Simulation summary

According to DFT (r2SCAN), hexagonal TaRhPt (#194) has a unit-cell volume of 94.42 Å³ and a number of atoms in the cell of 6.
At the PET-OMat-S (machine-learned potential) level, rhombohedral BaMgC2O6 (#148) shows a unit-cell volume (hexagonal axes) of 383.9 Å³ and a number of atoms in the cell of 30.
According to MACE-MPA-0 (machine-learned potential), orthorhombic LaY3Sb3Bi (#71) has a unit-cell volume (16 atoms) of 508.9 Å³.
According to DFT-PBEsol, monoclinic Sn3SSeTe (#5) (remark: doubtful: it relaxed to a cell whose proportions differ from the given one's by over 8%) has a unit-cell volume (Z = 2) of 323.8 Å³.
According to DFT-PBEsol, orthorhombic CsRbAl2As2O7 (#44) has a unit-cell volume of 474.4 Å³ and a number of formula units Z of 2.
According to DFT-PBE, L21 Zr2TiAl has a unit-cell volume of 318.7 Å³ and a number of formula units Z of 4.
At the r2SCAN+U+rVV10 level, orthorhombic Tl2NiI2Cl2 (#69) shows a unit-cell volume of 931.0 Å³ and a number of atoms in the cell of 28.
At the DFT (LDA) level, cubic NbCu2Al (#225) shows a unit-cell volume (16 atoms) of 214.0 Å³ and a volume per atom of 13.37 Å³.
According to DFT-PBEsol, tetragonal BaMgO2 (#123) has a unit-cell volume of 65.62 Å³ and a number of formula units Z of 1.
At the DFT (r2SCAN) level, monoclinic Bi2O3 (#7) shows a unit-cell volume of 335.8 Å³, a number of atoms in the cell of 20 and a volume per atom of 16.79 Å³.
At the PW91 level, L12 TiZn3 shows a unit-cell volume (4 atoms) of 59.53 Å³.
At the SevenNet-l3i5 (machine-learned potential) level, orthorhombic RbO2Cl (#63) (remark: doubtful: it relaxed to a cell whose proportions differ from the given one's by over 8%) shows a unit-cell volume (Z = 4) of 356.8 Å³.
At the DFT-PBE level, Y5Co2Al2 (Pbam) shows a unit-cell volume of 410.2 Å³ and a number of formula units Z of 2.
According to PET-OMat-S (machine-learned potential), TaMnPtRh (I-4m2) has a unit-cell volume (8 atoms) of 120.1 Å³ and a volume per atom of 15.01 Å³.
At the hybrid DFT (HSE06) level, tetragonal In2NF3 (#122) shows a unit-cell volume of 300.2 Å³ and a number of formula units Z of 4.
According to DFT (r2SCAN), monoclinic Zr2CuAs (#11) has a unit-cell volume (8 atoms) of 144.2 Å³.
According to r2SCAN+U+rVV10, KFeH4P4O14 (P-1) has a unit-cell volume (24 atoms) of 269.0 Å³.
According to DFT (r2SCAN), hexagonal Ca2RhAl3 (#194) has a unit-cell volume of 236.3 Å³ and a number of formula units Z of 2.
According to DFT (r2SCAN), LiGaSe2 (P-4m2) has a unit-cell volume (Z = 1) of 92.09 Å³.
At the DFT-PBEsol level, Al3GaAs4 (Pm-3m) shows a unit-cell volume (8 atoms) of 145.8 Å³ and a volume per atom of 18.23 Å³.
At the EAM (force field) level, cubic CoAu3 (#221) (remark: not the ground state) shows a unit-cell volume (4 atoms) of 61.98 Å³.
At the DFT (r2SCAN) level, BaCd3Te4 (Cmmm) shows a unit-cell volume of 512.2 Å³ and a number of formula units Z of 2.
According to PET-OMAD-S+D3(BJ) (machine-learned potential), trigonal BiI3 (#162) has a unit-cell volume of 302.0 Å³ and a number of formula units Z of 2.
At the DFT-PBEsol level, Y2Mo2O7 pyrochlore shows a unit-cell volume (88 atoms) of 1065 Å³.
According to DFT (r2SCAN), Ba2OTe (Cmcm) has a unit-cell volume of 540.5 Å³, a number of formula units Z of 4 and a volume per atom of 33.78 Å³.
At the SevenNet-l3i5 (machine-learned potential) level, tetragonal Mn4Fe2Pd2CoNi3 (#107) shows a unit-cell volume (24 atoms) of 314.9 Å³.
At the DFT (r2SCAN) level, cubic Sc3ZrAu4 (#229) shows a unit-cell volume of 313.3 Å³ and a number of formula units Z of 2.
According to r2SCAN+U, monoclinic LiNiP4O12 (#9) has a unit-cell volume of 896.4 Å³ and a number of formula units Z of 4.
At the SevenNet-0 (machine-learned potential) level, zinc-blende InSb shows a unit-cell volume of 292.1 Å³, a number of atoms in the cell of 8 and a volume per atom of 36.51 Å³.
At the MACE-MPA-0 (machine-learned potential) level, tetragonal Fe2CoPd (#123) shows a unit-cell volume of 154.5 Å³ and a number of formula units Z of 3.
According to DFT-PBEsol, monoclinic AgGaOS (#14) has a unit-cell volume (Z = 4) of 286.9 Å³ and a volume per atom of 17.93 Å³.
According to HSE03, Zn3CdO2S2 (C2) has a unit-cell volume (16 atoms) of 265.0 Å³.